Simulation summary

PET-MAD-S 1.6 (machine-learned potential) gives HfTiSi2 (#65) a cell volume V of 127.7 Å³ and a number of formula units Z of 2.
r²SCAN+rVV10 gives Sc4ZrO (#12) a unit cell volume (12 atoms) of 235.8 Å³ and a volume per atom of 19.65 Å³.
DFT (PBEsol) predicts that Cu3AsSe3 (R3c) has a volume of the unit cell (hexagonal axes, Z = 6) of 780.5 Å³.
r²SCAN+rVV10 predicts that HfMoSe3Te (#6) has a unit-cell volume (12 atoms) of 297.8 Å³.
DFT (r2SCAN) gives BaCu2Se2 (#70) a cell volume (Z = 8) of 908.8 Å³.
rev-vdW-DF2 gives Ge2ScGaS5 (#156) a unit-cell volume of 179.2 Å³, a number of formula units Z of 1 and a volume per atom of 19.91 Å³.
DFT (PBE) predicts that MnFeCo2P2 (#11) has a unit cell volume of 132.8 Å³ and a number of formula units Z of 2.
PBE+D3(BJ) gives ReSTe (#187) a conventional cell volume of 121.1 Å³, a number of atoms in the cell of 6 and a volume per atom of 20.18 Å³.
PET-OMat-S (machine-learned potential) predicts that ZrCuSn (P63mc) has a unit cell volume of 114.2 Å³ and a number of formula units Z of 2.
r²SCAN+D3(BJ) predicts that W2V2STe7 (#156) has a volume of the conventional unit cell of 294.4 Å³ and a number of formula units Z of 1.
PET-OMat-S (machine-learned potential) predicts that SC16 GaAs (Pa-3) has a volume of the unit cell (16 atoms) of 351.0 Å³.
DFT (PBEsol) gives WMo2Si6 (#21) a unit cell volume (18 atoms) of 238.9 Å³ and a volume per atom of 13.27 Å³.
rev-vdW-DF2 gives NbSeS (#166) a conventional cell volume (hexagonal axes) of 739.9 Å³ and a number of atoms in the cell of 36.
r²SCAN+rVV10 gives MoNi2Zn (#123) a volume of the conventional unit cell (Z = 1) of 48.42 Å³.
PET-MAD-S 1.6 (machine-learned potential) gives SnPb5S2Se4 (#12) a cell volume V of 678.4 Å³ and a number of formula units Z of 2.
DFT (PBEsol) predicts that ThPt5Sn (#166) has a unit-cell volume (hexagonal axes, 42 atoms) of 764.8 Å³ and a volume per atom of 18.21 Å³.
DFT (PBEsol) gives ordered Hf0.75Ti0.25P (#156) a unit cell volume (8 atoms) of 135.2 Å³.
DFT (r2SCAN) gives Sr4ZnCdSn4O2S12 (P-4) a unit-cell volume (24 atoms) of 613.6 Å³ and a volume per atom of 25.56 Å³.
DFT (PBEsol) predicts that MgHfN2 (#156) has a unit cell volume of 49.04 Å³ and a number of formula units Z of 1.
PET-MAD-S 1.6 (machine-learned potential) predicts that InB2N3 (#8) has a conventional cell volume of 257.3 Å³ and a number of atoms in the cell of 24.
DFT (PBE) predicts that TaNbCN (#25) has a conventional cell volume (8 atoms) of 89.94 Å³.
HSE06+D3 gives MnNbS3 (#155) a unit cell volume (hexagonal axes, 30 atoms) of 555.6 Å³.
DFT (r2SCAN) gives LiVS2 (lithium vanadium disulfide) (#12) a unit cell volume of 252.2 Å³, a number of atoms in the cell of 16 and a volume per atom of 15.76 Å³.
r²SCAN+rVV10 predicts that Os4Au5 (#139) has a conventional cell volume (Z = 2) of 284.1 Å³ and a volume per atom of 15.78 Å³.
DFT (PBEsol) predicts that LiGaSe2 (I-42d) has a volume of the conventional unit cell of 368.1 Å³ and a number of atoms in the cell of 16.
SCAN+rVV10 predicts that ordered Y2Se2.5S0.5 (#2) has a volume of the unit cell (10 atoms) of 277.6 Å³.
DFT (r2SCAN) predicts that YV6Sn6 (#191) has a cell volume V (13 atoms) of 239.5 Å³.
PET-OMat-S (machine-learned potential) gives Zn4InGaO7 (#194) a cell volume of 320.4 Å³ and a number of atoms in the cell of 26.
DFT (PBE) gives Cu2AuBi (#216) a unit cell volume (Z = 4) of 295.4 Å³ and a volume per atom of 18.46 Å³.
DFT (r2SCAN) gives VBe (#123) a unit cell volume of 21.50 Å³ and a number of atoms in the cell of 2.
DFT (r2SCAN) predicts that Hf2MnPt9 (#139) (remark: not the ground state) has a unit cell volume (Z = 4) of 755.8 Å³.
r²SCAN+rVV10 predicts that BaMg4Te5 (#198) has a conventional cell volume of 1392 Å³, a number of formula units Z of 4 and a volume per atom of 34.81 Å³.